Simulation summary

Y$_{4}$BiTe$_{3}$ [Pm$\bar{3}$m, cubic], wavelength: 633, thickness: 10 / PBEsol / smallest eigenvalue of the plasma frequency tensor: 4.83 eV / second-highest principal plasma energy divided by the highest: 1 / reflectance (633 nm): 25 % / Q$_{LSP}$ (−ε′/ε″) at 633 nm: 0.00 / L*: 60 / a* value: -3
LiNb$_{3}$O$_{8}$ [C2/c, monoclinic] / r2SCAN / F$_{vib}$(50 K): 70 meV atom⁻¹ / F$_{vib}$(100 K): 69 meV atom⁻¹ / F$_{vib}$(200 K): 61 meV atom⁻¹ / F$_{vib}$(298 K): 46 meV atom⁻¹ / F$_{vib}$(600 K): -36 meV atom⁻¹ / F$_{vib}$(1000 K): -200 meV atom⁻¹